We ran r²SCAN+U on MgMn2V2O8 (space group Amm2) and found that its electron effective mass along c is 2.9 m_e, its electron effective mass along b is 3.2 m_e and its electron m* (∥ a) is 9.1 m_e.
When Ga$_6$PdRhBa$_2$ (space group R-3m, no. 166) is calculated with r²SCAN, the stiffness matrix element C$_{11}$ is 129 GPa, the stiffness matrix element C$_{12}$ is 52.3 GPa, the stiffness matrix element C$_{13}$ is 44.1 GPa, the stiffness matrix element C$_{33}$ is 125 GPa, the stiffness matrix element C$_{44}$ is 44.0 GPa and the stiffness matrix element C$_{14}$ is -17.7 GPa.
We ran r²SCAN with HSE06 band edges on interstitial Pb (Pb$_{i}$) in PbB$_4$O$_7$ (space group Pmn2$_1$, no. 31) (in the growth regime where the defect forms most readily) (remark: further charges may be stable) and found that its defect formation enthalpy with the Fermi energy at midgap is 7.65 eV.
We ran r²SCAN on a neutral missing Co atom (V$_{Co}$) in Co$_2$FeGe$_2$ (space group Pmma, no. 51) (2f position, fractional coordinates 0.25, 0.5, 0.17, Co-rich chemical potential) and found that its E$_f$ (unrelaxed) is 0.58 eV.
When InAuLa (010) (space group Pnma, no. 62) (9.6 Å slab) is calculated with PBEsol, the surface energy σ is 1.01 J m-2.
When In on Sn's site in CaSn2F6 (space group P-1) (site 2i at 0.49 0.24 0.13, in the growth that favours it most) is calculated with r²SCAN+rVV10 with HSE06 band edges, the defect formation enthalpy with the Fermi energy at midgap is 0.75 eV.
We ran HSE06 on the O-Cl pair (O$_{i}$–Cl$_{C}$) in 4H-SiC (space group P6$_3$mc, no. 186) and found that its binding energy E$_b$ (Cl$_{C}^{+3}$ + O$_{i}^{0}$ -> (Cl$_{C}$–O$_{i}$)$^{+3}$, positive means attraction) is 0.27 eV, its binding energy E$_b$ (Cl$_{C}^{+1}$ + O$_{i}^{0}$ -> (Cl$_{C}$–O$_{i}$)$^{+1}$, positive means attraction) is 3.18 eV, its binding energy E$_b$ (Cl$_{C}^{0}$ + O$_{i}^{0}$ -> (Cl$_{C}$–O$_{i}$)$^{0}$, positive means attraction) is 3.04 eV and its binding energy E$_b$ (Cl$_{C}^{+1}$ + O$_{i}^{-2}$ -> (Cl$_{C}$–O$_{i}$)$^{-1}$, positive means attraction) is 2.46 eV.
When interstitial O (O$_{i}$) in P$_4$ON$_6$ (space group Pnnm, no. 58) is calculated with HSE06, the (+1/0) thermodynamic transition level above the valence band edge is 1.51 eV, the (+1/0) thermodynamic transition level below the conduction band edge is 4.51 eV, the (0/-2) thermodynamic transition level above the valence band edge is 2.19 eV and the (0/-2) thermodynamic transition level below the conduction band edge is 3.83 eV.
We ran r²SCAN on In$_4$IrRhLa$_2$ (space group Amm2, no. 38) and found that its imaginary dielectric function ε$_2$ (interband only) at 3 eV is 16 and its imaginary dielectric function ε$_2$ (interband only) at 5 eV is 8.6.
We ran r²SCAN on Sc4Pd3Pt2 (space group C2/m) and found that its worst-axis ρ$_{0λ}$ is 19.3 ×10⁻¹⁶ Ω m².
We ran r²SCAN on ThGeO$_4$ (space group I4$_1$/amd, no. 141) and found that its depth of the electron polaron state below the conduction band minimum is 2.33 eV, its stabilization energy due to electron self-trapping is 0.36 eV and its E$_{ST}$ (electron localised on a metal or metalloid) is 0.36 eV.
We ran PBEsol on Si2CGe (space group P-4m2) (-1.5% uniaxial strain along [100], other dimensions held) and found that its frequency of the lowest Γ-point optical mode (negative values denote imaginary frequencies) is 68.67 cm⁻¹.